First-principles data

InZr3S6 (indium zirconium sulfide) in P2_1/m was studied in DFT-r2SCAN, where its states at the Fermi level equals 0.40 per eV per atom. Y2Ag2Zn3 intermetallic in C2/m was studied in DFT-r2SCAN, where its states at the Fermi level equals 0.49 per eV per atom. Within DFT-r2SCAN, Np2AsH2Se in P-3m1 is found to have a states at the Fermi level of 0.62 per eV per atom. Y2Ni2Pt intermetallic in Immm was studied in DFT-r2SCAN, where its states at the Fermi level equals 0.93 per eV per atom. PdPt2Te4 in C2/m was studied in DFT-r2SCAN, where its states at the Fermi level equals 0.36 per eV per atom. V4Mo3Cr intermetallic in P4/mmm was studied in DFT-r2SCAN, where its states at the Fermi level equals 0.78 per eV per atom. Within DFT-r2SCAN, NiPd2Cu intermetallic in Fm-3m is found to have a states at the Fermi level of 0.91 per eV per atom. Within DFT-r2SCAN, Hf2Zn2Al intermetallic in P4/mbm is found to have a states at the Fermi level of 0.46 per eV per atom. Ta5Nb4Pt intermetallic in P4/mmm was studied in DFT-r2SCAN, where its states at the Fermi level equals 1.04 per eV per atom. Ba5La intermetallic in Cm was studied in DFT-r2SCAN, where its states at the Fermi level equals 0.82 per eV per atom. LaAu4Ga4 intermetallic in P4_2/nmc was studied in DFT-r2SCAN, where its states at the Fermi level equals 0.40 per eV per atom. Within DFT-r2SCAN, ScTi5Pd6 intermetallic in Immm is found to have a states at the Fermi level of 0.85 per eV per atom. V4MoMn3 intermetallic in P4/mmm was studied in DFT-r2SCAN, where its states at the Fermi level equals 0.40 per eV per atom. CrCuAu6 intermetallic in P4/mmm was studied in DFT-r2SCAN, where its states at the Fermi level equals 0.28 per eV per atom. Within DFT-r2SCAN, GdHfN2 (gadolinium hafnium nitride) in R-3m is found to have a states at the Fermi level of 0.24 per eV per atom. CaAgSn2Te4 (calcium silver tin telluride) in P2/m was studied in r2SCAN+rVV10, where its states at the Fermi level equals 0.24 per eV per atom. TaNb4Ni4P4 (tantalum niobium nickel phosphide) in I4/m was studied in DFT-r2SCAN, where its states at the Fermi level equals 0.40 per eV per atom. Ca6RhCu2 intermetallic in P2_1/c was studied in DFT-r2SCAN, where its states at the Fermi level equals 0.57 per eV per atom. Gd2Co7 intermetallic in R-3m was studied in DFT-r2SCAN, where its states at the Fermi level equals 0.98 per eV per atom. Within DFT-r2SCAN, LaZnSn2 intermetallic in P4/nmm is found to have a states at the Fermi level of 0.42 per eV per atom. TiIrAl intermetallic in P-62m was studied in DFT-r2SCAN, where its states at the Fermi level equals 0.18 per eV per atom. Within r2SCAN+rVV10, RbRh2BiSb in I4mm is found to have a states at the Fermi level of 0.34 per eV per atom. Within DFT-r2SCAN, Y3In2Al in Cmmm is found to have a states at the Fermi level of 0.42 per eV per atom. La2Zn5Ge3 (lanthanum zinc germanide) in Ibam was studied in DFT-r2SCAN, where its states at the Fermi level equals 0.24 per eV per atom. Within DFT-r2SCAN, Mn2Pd3Sb (manganese palladium antimonide) in P-3m1 is found to have a states at the Fermi level of 0.37 per eV per atom. SrCuGa intermetallic in P2_13 was studied in DFT-r2SCAN, where its states at the Fermi level equals 0.24 per eV per atom. Within DFT-r2SCAN, Ir2NiGa intermetallic in Fm-3m is found to have a states at the Fermi level of 0.74 per eV per atom. Within DFT-r2SCAN, Ta2NbFe9 in R-3m is found to have a states at the Fermi level of 0.70 per eV per atom. Within DFT-r2SCAN, Nb4Rh intermetallic in R-3m is found to have a states at the Fermi level of 0.76 per eV per atom. Within DFT-r2SCAN, TaPd3Pt4 intermetallic in I4/mmm is found to have a states at the Fermi level of 0.61 per eV per atom. Nb2RhS6 (niobium rhodium sulfide) in C2/m was studied in r2SCAN+rVV10, where its states at the Fermi level equals 0.22 per eV per atom. Within DFT-r2SCAN, Nb4MnRu3 intermetallic in P4/mmm is found to have a states at the Fermi level of 0.72 per eV per atom.